First-principles data

At the DFT-r2SCAN level, V2TiSb (No. 40) shows a density ρ of 7.11 g cm⁻³. According to DFT-r2SCAN, Zn2Pt5Ge (No. 55) has a density ρ of 16.68 g cm⁻³, a cohesive energy of 4.91 eV per atom and a DOS at the Fermi level of 0.161 per eV per atom. At the DFT-PBEsol level, CaMg2Si4As6 (P312) shows a density ρ of 3.78 g cm⁻³ and an energy relative to competing phases of 109 meV/atom. According to DFT-r2SCAN, glassy Ni-Si-W (27 at.% Si and 5 at.% W, balance Ni) (remark: a learned potential made the glass) has a density ρ of 8.437 g cm⁻³, a CN_avg of 11.867, a mean bond length of 2.487 Å and a ΔE_form of -0.310 eV per atom. At the DFT-r2SCAN level, Bi2Ba5O2 (No. 46) shows a density ρ of 5.81 g cm⁻³, an energy relative to competing phases of 29 meV/atom and a cohesive energy of 4.18 eV per atom. According to r2SCAN+rVV10, Te-Ge-Ga glass (13 at.% Ge and 7 at.% Ga, balance Te) (remark: a learned potential made the glass) has a density ρ of 5.50 g cm⁻³. According to DFT-r2SCAN, La2MgSb4 (P-4m2) has a density ρ of 6.04 g cm⁻³, an energy relative to competing phases of 27 meV/atom, a cohesive energy of 3.80 eV per atom and a DOS at the Fermi level of 0.21 per eV per atom. According to DFT-r2SCAN, IrCa3O5 (No. 62) has a density ρ of 5.43 g cm⁻³, an energy relative to competing phases of 74 meV/atom, a cohesive energy of 5.49 eV per atom and a DOS at the Fermi level of 0.12 per eV per atom. At the r2SCAN+rVV10 level, InLaSrSeS3 (No. 62) shows a density ρ of 4.86 g cm⁻³ and a cohesive energy of 4.80 eV per atom. According to r2SCAN+rVV10, VGa2CoTe6 (No. 7) has a density ρ of 6.28 g cm⁻³, an energy relative to competing phases of 75 meV/atom, a cohesive energy of 3.41 eV per atom and a DOS at the Fermi level of 0.23 per eV per atom. At the r2SCAN+rVV10 level, Te-Ge-As glass (30 at.% Ge and 6 at.% As, balance Te) (remark: a learned potential made the glass) shows a density ρ of 5.34 g cm⁻³. At the r2SCAN+rVV10 level, SnIn4Se4 (No. 205) shows a density ρ of 5.70 g cm⁻³, an energy relative to competing phases of -17 meV/atom and a cohesive energy of 3.36 eV per atom. According to DFT-r2SCAN, LaYC4 (Cmmm) has a density ρ of 4.884 g cm⁻³, a nearest-neighbor distance averaged over all atoms of 1.710 Å, an average distance from Y to its 10 nearest neighbors of 2.737 Å and an average distance from La to its 10 nearest neighbors of 2.738 Å. According to r2SCAN+rVV10, AgGaSn7 (P-43m) has a density ρ of 6.11 g cm⁻³, an energy relative to competing phases of 80 meV/atom, a cohesive energy of 3.31 eV per atom and a DOS at the Fermi level of 0.13 per eV per atom. Measurements on TiO2 (rutile, P42/mnm) find a density of 4.26 g/cm³ (white pigment) and a cohesive energy of 458 kcal/mol. According to DFT-r2SCAN, cotunnite-type titania has a density ρ of 5.18 g cm⁻³, an energy relative to competing phases of 266 meV/atom and a cohesive energy of 6.52 eV per atom. According to DFT-r2SCAN, V2SnO6 (No. 15) has a density ρ of 5.159 g cm⁻³, a nearest-neighbor distance averaged over all atoms of 1.774 Å, a cell length a of 16.24 Å, a unit-cell parameter b of 4.621 Å, a lattice parameter c of 5.441 Å and a β (conventional cell) of 93.06 °. According to r2SCAN+U+rVV10, VSnMnO6 (No. 14) has a density ρ of 5.05 g cm⁻³ and an energy relative to competing phases of 66 meV/atom. According to DFT-r2SCAN, NbCoGe (Pnma) (no spin) has a density ρ of 8.92 g cm⁻³, a cohesive energy of 5.43 eV per atom and a DOS at the Fermi level of 0.27 per eV per atom. At the r2SCAN+rVV10 level, IGTO glass (In:Ga:Sn = 58:30:12) (remark: a learned potential made the glass) shows a density ρ of 6.42 g cm⁻³. At the DFT-r2SCAN level, GaInCo4Y4 (No. 12) shows a density ρ of 6.627 g cm⁻³, a nearest-neighbor distance averaged over all atoms of 2.600 Å, a cell length a of 9.544 Å, a unit-cell parameter b of 5.358 Å, a lattice parameter c of 8.498 Å and a β (conventional cell) of 116.5 °. According to DFT-r2SCAN, InZn5Ag6 (No. 65) has a density ρ of 9.27 g cm⁻³. According to r2SCAN+rVV10, La23.3Hf16.9O41.9N17.9 glass (remark: a learned potential made the glass) has a density ρ of 7.44 g cm⁻³. At the r2SCAN+rVV10 level, amorphous Ge9Se91 (remark: a learned potential made the glass) shows a density ρ of 4.17 g cm⁻³. According to DFT-r2SCAN, Ni3CoMn4Ge4 (No. 6) has a density ρ of 7.76 g cm⁻³, an energy relative to competing phases of 25 meV/atom, a cohesive energy of 4.21 eV per atom and a DOS at the Fermi level of 0.39 per eV per atom.